DFT results

compound & space group & method & result \\
\hline
α-Bi2Mg3 & - & DFT (PBEsol) & cell volume (Z = 1) 137.6 Å³; volume per atom 27.52 Å³ \\
Ga2TeSe2 & P1 & DFT (r2SCAN) & volume of the unit cell 276.1 Å³; number of formula units Z 2 \\
CaAu2In3 & Pmc21 & DFT (r2SCAN) & volume of the unit cell 276.5 Å³; number of atoms in the cell 12 \\
Au3Zn2 intermetallic & R-3m & DFT (PBE) & volume of the unit cell (hexagonal axes, 15 atoms) 253.6 Å³; volume per atom 16.90 Å³ \\
Li2CuSn2 intermetallic & I4_1/amd & PET-OMat-S (machine-learned potential) & volume of the conventional unit cell (20 atoms) 382.3 Å³; volume per atom 19.11 Å³ \\
USiS & P4/nmm & MACE-MPA-0 (machine-learned potential) & unit-cell volume (Z = 2) 112.0 Å³ \\
Li7Ag5Se6 & P-4m2 & DFT (r2SCAN) & volume of the unit cell 349.2 Å³; number of atoms in the cell 18 \\
GaLiSSe & I2_12_12_1 & SevenNet-0 (machine-learned potential) & unit cell volume 356.3 Å³; number of formula units Z 4 \\
hafnium sulfide Hf5S4 & I4/m & hybrid DFT (HSE06) & unit-cell volume (18 atoms) 352.8 Å³ \\
LiCu3ZrS4 & P-43m & DFT (PBE) & unit cell volume (9 atoms) 178.8 Å³ \\
niobium chloride NbCl4 & Immm & DFT (PBE) & unit-cell volume 634.6 Å³; number of atoms in the cell 20 \\
Ru4Ni2Al3Ga3 intermetallic & I4/mmm & hybrid DFT (HSE06) & unit cell volume 309.2 Å³; number of formula units Z 2 \\
ZrHfCs4IBr11 & Cm & DFT (PBEsol) & unit-cell volume 1286 Å³; number of formula units Z 2; volume per atom 35.73 Å³ \\
tin hafnium rhenium sulfide SnHfReS6 & P3m1 & rev-vdW-DF2 & volume of the conventional unit cell (9 atoms) 187.2 Å³; volume per atom 20.81 Å³ \\
Cu2ZnSnSe4 & I-42m & DFT (PBEsol) & cell volume V 363.6 Å³; number of formula units Z 2; volume per atom 22.73 Å³ \\
zinc-blende CdS & F-43m & DFT (r2SCAN) & volume of the conventional unit cell (8 atoms) 202.8 Å³ \\